First-principles data

| crystal | symmetry | method | remark | result |
|---|---|---|---|---|
| YMgAl | P-62m | DFT-PBEsol | - | magnetic moment 0.00 μB per formula unit |
| Sr4CoAu | P4/mmm | DFT-PBEsol | - | total magnetic moment per formula unit 0.00 μB |
| KTaOCl3 | P2/m | DFT (r2SCAN) | - | total spin moment 0.00 μB/formula unit |
| CrV2Mg2O8 | Cmce | PBE+U | another spin order may be lower | net moment per formula unit 4.00 μB |
| VLuN2 | R-3m | DFT (r2SCAN) | - | total magnetic moment per formula unit 0.00 μB |
| Ni3IrCo2GeSi5 | Pmm2 | DFT (LDA) | another spin order may be lower | net magnetic moment 0.60 μB per formula unit |
| CuBiIO6 | C2/c | DFT (r2SCAN) | - | magnetic moment 0.00 μB/formula unit |
| Ti2Ca2BaO7 | I4/mmm | DFT (r2SCAN) | - | magnetic moment 0.00 μB per formula unit |
| Hg2Pt2La | I4/mmm | DFT (r2SCAN) | - | net moment per formula unit 0.00 μB |
| RbMnFeF6 | F-43m | r2SCAN+U | - | total magnetic moment per formula unit 0.00 μB |
| CdZr | P4/nmm | DFT (r2SCAN) | - | net magnetisation per formula unit 0.00 μB |
| AlHfSi | Cmcm | DFT (r2SCAN) | - | total spin moment 0.00 μB/formula unit |
| GaMn6ZrSi5 | P-6m2 | DFT-PBEsol | other calculations of this phase find no net moment | magnetic moment 9.4 μB/formula unit |
| LaGeSb | Cmcm | r2SCAN+rVV10 | - | magnetic moment 0.00 μB per formula unit |
| BrF5 | P2_1/c | r2SCAN+rVV10 | - | net moment per formula unit 0.00 μB |
| Pt2Sr2O7 | Fd-3m | DFT (r2SCAN) | - | net magnetisation per formula unit 2.00 μB |
| MgCd2Pb | P4/mmm | DFT (r2SCAN) | - | magnetic moment 0.00 μB per formula unit |
| CdMn3Ge2 | P6/mmm | r2SCAN+rVV10 | another spin order may be lower | total magnetic moment per formula unit 9.01 μB |
| GaBa2GeN | P2_1/m | r2SCAN+rVV10 | - | magnetic moment 0.00 μB/formula unit |
| Ni3Fe5 | Cmmm | DFT-PBEsol | - | net moment 15.25 μB/formula unit |
| PtCo2Cs2Te6 | P2_1/c | DFT (r2SCAN) | - | magnetic moment 0.00 μB/formula unit |
| In3Cd5Ac4 | P3m1 | r2SCAN+rVV10 | - | magnetic moment 0.00 μB/formula unit |
| Al2NbTi3 | P-3m1 | DFT (r2SCAN) | the magnetic order is undecided | magnetic moment per formula unit 0.11 μB |
| Mn2BrI5 | Amm2 | r2SCAN+rVV10 | another spin order may be lower | net magnetic moment 8.0 μB per formula unit |